Computed values

We ran HISS on MgInAl (space group Imma) and found that its conventional cell volume (12 atoms) is 267.0 Å³. When ZrSeS (space group No. 156) is calculated with hybrid DFT (HSE06), the conventional cell volume is 82.23 Å³ and the number of formula units Z is 1. We ran DFT (LDA) on Sr2Rh (space group Fm-3m) and found that its conventional cell volume (Z = 4) is 341.8 Å³. When Ga₂AlB₃N₆ (space group No. 156) is calculated with PBE+D3(BJ), the conventional cell volume is 143.2 Å³ and the number of formula units Z is 1. We ran DFT (PBEsol) on In₂Hf₂O₇ (space group No. 12) and found that its conventional cell volume (Z = 2) is 328.9 Å³. When Co2NiCu (space group Pmm2) is calculated with DFT (PBEsol), the conventional cell volume (Z = 1) is 42.50 Å³. When PdPt (space group No. 44) is calculated with EAM (force field), the conventional cell volume (Z = 8) is 236.1 Å³. When B8 AlAs is calculated with DFT (r2SCAN), the conventional cell volume (Z = 2) is 72.25 Å³ and the volume per atom is 18.06 Å³. When ScGa₃Al₄N₈ (space group No. 156) is calculated with DFT (r2SCAN), the conventional cell volume is 180.0 Å³, the number of formula units Z is 1 and the volume per atom is 11.25 Å³. When Cd₂B (space group No. 164) is calculated with hybrid DFT (HSE06), the conventional cell volume is 98.03 Å³ and the number of atoms in the cell is 6. We ran hybrid DFT (HSE06) on Cs₂NaSbBr₆ (space group No. 225) and found that its conventional cell volume (Z = 4) is 1500 Å³ and its volume per atom is 37.49 Å³. We ran r²SCAN+rVV10 on Cr₂Sn₂S₅ (space group No. 164) and found that its conventional cell volume is 177.4 Å³ and its number of atoms in the cell is 9. When RbLi₂ScAs₂ (space group No. 164) is calculated with MACE-MPA-0 (machine-learned potential), the conventional cell volume is 140.7 Å³ and the number of atoms in the cell is 6. We ran DFT (PBEsol) on MgCd₂ZnTe₄ (space group No. 8) and found that its conventional cell volume is 519.2 Å³ and its number of formula units Z is 2. We ran DFT (r2SCAN) on CaRhGa₆ (space group No. 123) and found that its conventional cell volume is 147.8 Å³, its number of formula units Z is 1 and its volume per atom is 18.47 Å³. When CdHgSSe (space group No. 25) is calculated with PET-MAD-S 1.6 (machine-learned potential), the conventional cell volume is 110.0 Å³ and the number of formula units Z is 1. When Hf₂NbSb (space group No. 123) is calculated with PET-OMat-S (machine-learned potential), the conventional cell volume is 83.48 Å³ and the number of atoms in the cell is 4. When KSbF6 (space group Fm-3m) is calculated with PET-MAD-S 1.6 (machine-learned potential), the conventional cell volume is 733.6 Å³ and the number of formula units Z is 4. We ran MACE-MPA-0 (machine-learned potential) on Ta₅W₅N₁₂ (space group No. 150) and found that its conventional cell volume (Z = 1) is 237.1 Å³ and its volume per atom is 10.78 Å³. We ran r²SCAN+U on ZnNiTcO4 (space group P1) and found that its conventional cell volume is 151.5 Å³ and its number of formula units Z is 2. When ScPtGa (space group No. 194) is calculated with BEEF-vdW, the conventional cell volume (6 atoms) is 105.0 Å³. When Mn₅As₄ (space group No. 36) is calculated with DFT (r2SCAN), the conventional cell volume is 623.9 Å³, the number of atoms in the cell is 36 and the volume per atom is 17.33 Å³. We ran DFT (LDA) on Cu (space group No. 225) and found that its conventional cell volume is 43.83 Å³ and its number of atoms in the cell is 4. We ran PET-OMat-S (machine-learned potential) on PbGe₄SiN₈ (space group No. 82) and found that its conventional cell volume is 344.1 Å³, its number of atoms in the cell is 28 and its volume per atom is 12.29 Å³.